Simulation summary

r2SCAN meta-GGA predicts that BaSrCuAg (F-43m, cubic) has a cell volume V of 484.4 Å³ and a number of formula units Z of 4.
r2SCAN meta-GGA gives NiOs2Ir2 (I4/mmm, tetragonal) a cell volume V (Z = 2) of 134.6 Å³ and a volume per atom of 13.46 Å³.
GGA-PBEsol gives FeNi2Pt (P4/mmm) a unit cell volume of 47.79 Å³ and a number of atoms in the cell of 4.
PET-OMAD-S (machine-learned potential) gives Ga3P2As (C2/m) a cell volume (24 atoms) of 505.3 Å³.
PBE+U gives BaAg2V2O7 (I4/mmm) a conventional cell volume (24 atoms) of 315.1 Å³.
r2SCAN meta-GGA gives Ag3TaS3Te (R3m, rhombohedral) a unit cell volume (hexagonal axes) of 693.5 Å³ and a number of atoms in the cell of 24.
r2SCAN meta-GGA predicts that 3R-Gd2Co7 has a volume of the conventional unit cell (hexagonal axes) of 784.1 Å³ and a number of formula units Z of 6.
r2SCAN meta-GGA predicts that Be2MoSi2N5 (P3m1, trigonal) has a unit-cell volume of 93.60 Å³, a number of atoms in the cell of 10 and a volume per atom of 9.360 Å³.
PET-MAD-S 1.6 (machine-learned potential) gives InGa4P2Bi3 (Imm2, orthorhombic) a unit cell volume of 554.0 Å³ and a number of formula units Z of 2.
r2SCAN meta-GGA predicts that Ba2AgAuIn (Imm2, orthorhombic) has a volume of the unit cell of 311.1 Å³ and a number of atoms in the cell of 10.
r2SCAN meta-GGA predicts that Rb3MnCr4Sb2O14 (P-1, triclinic) has a unit cell volume of 370.6 Å³, a number of formula units Z of 1 and a volume per atom of 15.44 Å³.
GGA-PBEsol gives Sc4Si3 (I-43d, cubic) a conventional cell volume (Z = 4) of 530.8 Å³.
r2SCAN meta-GGA predicts that LiSc3S4 (C2/m, monoclinic) has a volume of the conventional unit cell of 281.3 Å³ and a number of atoms in the cell of 16.
PET-OMat-S (machine-learned potential) predicts that MnP-type PdSi has a conventional cell volume (Z = 4) of 120.4 Å³ and a volume per atom of 15.06 Å³.
r2SCAN meta-GGA predicts that Ca2Ag3In5 (Cmc2_1, orthorhombic) has a unit cell volume of 946.8 Å³, a number of formula units Z of 4 and a volume per atom of 23.67 Å³.
GGA-PBEsol gives Cs4RhAgC4 (P-3m1, trigonal) a unit cell volume (10 atoms) of 287.3 Å³.
r2SCAN meta-GGA gives Rb8Zn8Mo12O47(O2) (P1, triclinic) a conventional cell volume (Z = 1) of 1220 Å³.
r2SCAN meta-GGA predicts that K2BiPb3 (R-3m) has a volume of the unit cell (hexagonal axes) of 641.7 Å³ and a number of atoms in the cell of 18.
r2SCAN meta-GGA gives VCu4ZnAl2 (P4/mmm, tetragonal) a volume of the conventional unit cell (Z = 1) of 103.0 Å³.
HSEsol gives VGeBi (I4mm, tetragonal) a volume of the unit cell (6 atoms) of 109.5 Å³.
rVV10 gives Ti2MnTe6 (C2/m) a unit cell volume (18 atoms) of 500.0 Å³.
PET-OMat-S (machine-learned potential) gives PdMn (P4/mmm, tetragonal) (remark: doubtful: it relaxed to a cell whose proportions differ from the given one's by over 8%) a volume of the conventional unit cell of 30.36 Å³ and a number of atoms in the cell of 2.
GGA-PBE gives HfWTi2C4 (C2/m, monoclinic) a cell volume of 172.5 Å³ and a number of formula units Z of 2.
r2SCAN+rVV10 gives B4As3P (Pmn2_1, orthorhombic) a unit cell volume (Z = 2) of 209.1 Å³ and a volume per atom of 13.07 Å³.
r2SCAN meta-GGA predicts that Pa2Mo2O11 (C2/m, monoclinic) has a unit-cell volume (30 atoms) of 585.0 Å³.
DFT-LDA predicts that CdZn2S3 (Cc, monoclinic) has a unit cell volume of 492.6 Å³, a number of atoms in the cell of 24 and a volume per atom of 20.53 Å³.
GGA-PBEsol gives NaCl-type SnSe a unit-cell volume of 209.7 Å³ and a number of atoms in the cell of 8.
r2SCAN+rVV10 predicts that CsInO (R3m, rhombohedral) has a unit-cell volume (hexagonal axes, 9 atoms) of 218.7 Å³ and a volume per atom of 24.30 Å³.
MACE-MPA-0 (machine-learned potential) predicts that ordered Cd0.5Zn0.5S (P-4m2, tetragonal) has a cell volume V (4 atoms) of 92.15 Å³.
MACE-MPA-0 (machine-learned potential) predicts that Mn2FeVO6 (P4/mmm, tetragonal) has a volume of the conventional unit cell of 113.7 Å³ and a number of atoms in the cell of 10.
vdW-DF-cx predicts that ordered Ba0.2Sr0.8O (C2/m, monoclinic) has a unit cell volume (20 atoms) of 357.1 Å³ and a volume per atom of 17.86 Å³.
PET-OMAD-S (machine-learned potential) predicts that KCuC2 (P4/mmm, tetragonal) has a unit cell volume (4 atoms) of 87.49 Å³.